formula & space group & method & remark & result \\
\hline
MnS₂ & Pa3̄, #205 & DFT-LDA & other calculations of this phase find no net moment & magnetic moment 1.00 μB per formula unit \\
Ti₂FeZn₂ & I4/mmm, #139 & r²SCAN & - & magnetic moment 0.00 μB/formula unit \\
YMgTl & F4̄3m, #216 & r²SCAN & - & net magnetic moment 0.00 μB per formula unit \\
SiTe & Cmc21 & optB86b-vdW & - & total magnetic moment per formula unit 0.00 μB \\
Rb2IrO4 & I4/mmm & r²SCAN & - & total magnetization per formula unit 2.30 Bohr magnetons \\
Hg(NO3)2 & P42/nmc & r²SCAN+D4 & - & total magnetic moment 0.00 μB/formula unit \\
LiSrYS3 & Cmcm & r²SCAN & - & magnetic moment 0.00 μB per formula unit \\
CaV(PO₄)₂ & C2/m, #12 & r²SCAN+U & - & magnetic moment 0.00 μB per formula unit \\
Na3AsS4 & I-42m & r²SCAN & - & magnetic moment per formula unit 0.00 μB \\
ZrNbGe & I4/mmm, #139 & r²SCAN & - & total magnetic moment 0.00 μB/formula unit \\
Eu₃RuO₇ & Cmcm, #63 & r²SCAN & - & total magnetic moment 0.00 μB/formula unit \\
Ti5NiSb2 & I4/mcm & GGA-PBEsol & - & net magnetic moment 0.00 μB per formula unit \\
YCuSeS & Pnma, #62 & r²SCAN & - & total magnetic moment per formula unit 0.00 μB \\
Li₃GaO₃ & Pm3̄m, #221 & r²SCAN+rVV10 & - & magnetic moment 0.00 μB/formula unit \\
HfMnPt₂ & P4/mmm, #123 & WC & other calculations of this phase find no net moment & magnetic moment 2.89 μB/formula unit \\
InGaAs₂ & Pna2₁, #33 & r²SCAN+rVV10 & - & net magnetisation 0.00 μB per formula unit \\
cupromolybdite (Cu₃Mo₂O₉) & - & r²SCAN & - & net moment per formula unit 0.00 μB \\
CaLa₅Zn₆ & Cmmm, #65 & r²SCAN & - & net moment 0.91 μB/formula unit \\
Fe2TiGa & Fm-3m & r²SCAN & - & magnetic moment 3.71 μB/formula unit \\
Ni₃Al₇ & Im3̄m, #229 & r²SCAN & - & total spin moment per formula unit 0.00 μB \\
NaPdZn & P4/mmm, #123 & r²SCAN & - & net magnetic moment 0.00 μB per formula unit \\
NiSnO3 & R3c & GGA-PBEsol & - & magnetic moment 0.00 μB per formula unit \\
LiTlBeCl₆ & P1, #1 & r²SCAN+rVV10 & - & magnetic moment 0.00 μB per formula unit \\
Co2AgAl & P4/mmm & DFT-LDA & another spin order may be lower & total magnetization per formula unit 2.16 Bohr magnetons \\
K2Na2IrO4 & P21/c & r²SCAN & - & total magnetization per formula unit 0.00 Bohr magnetons \\
ZrNiGe & P-62m & r²SCAN & - & net moment 0.00 μB/formula unit \\
Rh₂Pt₈Zn & C2/m, #12 & r²SCAN & - & magnetic moment per formula unit 1.64 μB \\
Rb₂InI₃F₂ & P4/mmm, #123 & r²SCAN+rVV10 & - & net magnetic moment 0.00 μB per formula unit \\
Ba₃Bi₂O₈ & R3̄m, #166 & r²SCAN & - & magnetic moment 0.00 μB/formula unit \\
1T-VCl₂ & - & r²SCAN+rVV10 & - & magnetic moment per formula unit 0.00 μB \\
Ga₂SbP & I4̄2d, #122 & r²SCAN+rVV10 & - & total magnetic moment 0.00 μB per formula unit \\
ThHf₂Fe₉ & P6₃/mmc, #194 & r²SCAN & - & magnetic moment per formula unit 18.63 μB \\